Mg3PdAl (Pmmn) was studied in BEEF-vdW (remark: doubtful: it relaxed to a cell whose proportions differ from the given one's by over 8%), where its unit cell volume (10 atoms) equals 196.0 Å³ and its volume per atom equals 19.60 Å³.
Within DFT (r2SCAN), WB$_2$O$_6$ (C2/c) is found to have a cell volume of 445.3 Å³, a number of atoms in the cell of 36 and a volume per atom of 12.37 Å³.
In2Ga2PAs2Sb (Pmm2) was studied in DFT (PBEsol), where its volume of the unit cell equals 208.7 Å³, its number of formula units Z equals 1 and its volume per atom equals 26.09 Å³.
Nb$_3$Ru (P4/mmm) was studied in DFT (PBEsol), where its unit-cell volume equals 65.28 Å³ and its number of formula units Z equals 1.
Within PBEsol+SOC, Fr$_2$TlGaCl$_6$ (Fm$\bar{3}$m) is found to have a unit cell volume of 1233 Å³, a number of formula units Z of 4 and a volume per atom of 30.82 Å³.
Ca$_4$HfZr$_3$S$_{12}$ (Pm) was studied in MACE-MPA-0 (machine-learned potential), where its conventional cell volume equals 440.9 Å³ and its number of atoms in the cell equals 20.
β-YDS (C2/m) was studied in DFT (PBEsol), where its unit cell volume (Z = 2) equals 285.1 Å³.
KSnCl3 (P212121) was studied in r2SCAN+rVV10, where its conventional cell volume equals 567.2 Å³, its number of formula units Z equals 4 and its volume per atom equals 28.36 Å³.
Within DFT (PBEsol), SrNi$_2$Ge$_2$ (I4/mmm) is found to have a volume of the unit cell of 173.0 Å³, a number of formula units Z of 2 and a volume per atom of 17.30 Å³.
Within MACE-MPA-0 (machine-learned potential), LuAu$_2$AgGa$_2$ (P$\bar{3}$m1) is found to have a volume of the conventional unit cell (6 atoms) of 112.9 Å³.
Sb$_4$SiTe$_7$ (P$\bar{3}$m1) was studied in r2SCAN+D4, where its cell volume V equals 377.8 Å³ and its number of atoms in the cell equals 12.
LaCuAgZn3 (P-6m2) was studied in DFT (r2SCAN), where its unit-cell volume equals 108.4 Å³, its number of atoms in the cell equals 6 and its volume per atom equals 18.06 Å³.
FeTi$_6$S$_{12}$ (C2/m) was studied in DFT (r2SCAN), where its unit-cell volume (Z = 2) equals 704.9 Å³.
La$_4$CoO$_7$ (C2/m) was studied in PBE+U, where its volume of the unit cell (24 atoms) equals 372.7 Å³ and its volume per atom equals 15.53 Å³.
MgIrLi2 (P4/mmm) was studied in DFT (r2SCAN), where its unit cell volume (4 atoms) equals 59.25 Å³.
Within DFT (PBE), SnSi$_3$ (P3m1) is found to have a unit cell volume of 96.14 Å³ and a number of formula units Z of 1.
Within DFT (PBEsol), Mg3Cd2O5 (R-3m) is found to have a unit cell volume (hexagonal axes) of 324.6 Å³ and a number of formula units Z of 3.
ZnHgTe$_2$ (P3m1) was studied in rev-vdW-DF2, where its volume of the conventional unit cell equals 132.9 Å³ and its number of formula units Z equals 1.
Sn$_2$SiGe (P$\bar{4}$m2) was studied in PET-MAD-S 1.6 (machine-learned potential), where its cell volume V (4 atoms) equals 112.7 Å³ and its volume per atom equals 28.17 Å³.
La2CoFeSi4 (Amm2) was studied in DFT (r2SCAN), where its unit cell volume equals 286.0 Å³ and its number of formula units Z equals 2.
Zn$_2$STe (P6$_3$mc) was studied in PET-OMat-S (machine-learned potential), where its cell volume V (8 atoms) equals 198.5 Å³.
Ba$_2$BiScO$_5$ (Cmc2$_1$) was studied in DFT (r2SCAN), where its unit cell volume equals 611.3 Å³ and its number of atoms in the cell equals 36.
Within DFT (r2SCAN), Ti$_{12}$Ga$_3$Ge (Pmmm) is found to have a volume of the conventional unit cell (Z = 1) of 259.5 Å³ and a volume per atom of 16.22 Å³.
CuTa$_2$Sb$_3$ (P$\bar{4}$m2) was studied in SOGGA, where its cell volume V equals 114.3 Å³, its number of atoms in the cell equals 6 and its volume per atom equals 19.06 Å³.